DFT results

| compound | symmetry | functional | computed least direct gap [eV] | density [g/cm³] | energy above competing phases [meV/atom] |
|---|---|---|---|---|---|
| Ba2CaB6O12 | R-3, #148 | HSE | 7.03 | 3.55 | -4 |
| Ba2ZnN2 | I4/mmm, #139 | HSE | 1.39 | 5.43 | -24 |